At the HSE06 level, Cl on O's site in α-Al2O3 [R-3c] (remark: the host may rearrange around Cl_O(-1)) shows a metastable (0/-) charge transition level above the VBM of 7.27 eV and a metastable (0/-) charge transition level below the CBM of 0.84 eV.

According to HSE06, a pair made of a N interstitial defect and S at the O position in monoclinic HfO2 (remark: S_O–N_i(+5) can rearrange into a lower defect; S_O–N_i(+5) may not be converged; S_O–N_i can rearrange into a lower defect; a level of S_O–N_i may be missing) has a metastable (5+/4+) charge transition level above the VBM of 1.19 eV and a metastable (5+/4+) charge transition level below the CBM of 4.49 eV.

At the HSE06 level, Ge on Si's site next to Ti on Si's site in beta-Si3N4 [P63/m] (remark: Ge_Si–Ti_Si(-3) has rearranged away from the named sites; some electrons of Ge_Si–Ti_Si(-3) may be the host's own) shows a metastable (2-/3-) charge transition level above the VBM of 4.70 eV and a metastable (2-/3-) charge transition level below the CBM of 1.08 eV.

According to r2SCAN, a pair made of an Al monovacancy and Mg at the Al position in wurtzite AlN (remark: Mg_Al–v_Al(+2) can rearrange into a lower defect; the host may rearrange around Mg_Al–v_Al(+2); Mg_Al–v_Al can rearrange into a lower defect) has a metastable (2+/+) charge transition level above the VBM of -0.73 eV.